Simulation summary

Compound	Space group	Method	Remark	Result
AlZrTaO6	No. 150	DFT (r2SCAN)	-	cell volume 292.4 Å³; number of formula units Z 3
Y3Al2InN6	C2/m	r²SCAN0	-	cell volume 297.1 Å³; number of formula units Z 2
Sn5Ge6C	No. 6	DFT-PBEsol	-	cell volume 301.1 Å³; number of formula units Z 1; volume per atom 25.09 Å³
Ag3AuGa3	No. 38	DFT (r2SCAN)	-	cell volume (Z = 4) 482.9 Å³
Cu8Ga	I4/mmm	DFT (r2SCAN)	-	cell volume 211.6 Å³; number of formula units Z 2
Na2H4InO4Cl	No. 129	GAM	-	cell volume (Z = 2) 333.9 Å³; volume per atom 13.91 Å³
ReO3	Pmmm	DFT (r2SCAN)	-	cell volume (20 atoms) 275.2 Å³; volume per atom 13.76 Å³
CePd2Zn3	No. 191	DFT-PBEsol	-	cell volume (6 atoms) 102.2 Å³
zirconium monosulfide	No. 194	PET-OMat-S (machine-learned potential)	-	cell volume (Z = 2) 70.80 Å³; volume per atom 17.70 Å³
NaCuO	No. 139	DFT (r2SCAN)	-	cell volume 356.9 Å³; number of atoms in the cell 24; volume per atom 14.87 Å³
MgNbPd6	No. 123	DFT (r2SCAN)	-	cell volume 121.5 Å³; number of atoms in the cell 8; volume per atom 15.19 Å³
beta-triniobium octabromide	-	AM05	it relaxed far from the starting structure	cell volume (hexagonal axes) 2103 Å³; number of formula units Z 6
Cs2HfI6	Fm-3m	HSEsol	-	cell volume 1554 Å³; number of formula units Z 4; volume per atom 43.16 Å³
CaSc2FeO6	No. 148	hybrid DFT (HSE06)	-	cell volume (hexagonal axes, Z = 3) 352.1 Å³; volume per atom 11.74 Å³
LaRhCuGa2	No. 129	DFT (r2SCAN)	-	cell volume (Z = 2) 186.7 Å³; volume per atom 18.67 Å³
Bi7AlSi8O28	C2	r²SCANh	-	cell volume (88 atoms) 1144 Å³